Task: estimate the DFT-r2SCAN result for monoclinic W6Si3C2N (space group P2, No. 3).
Answer: minimum first-shell coordination distance d_min of C 2.171 Å and distance from C to its farthest first-shell neighbor 2.191 Å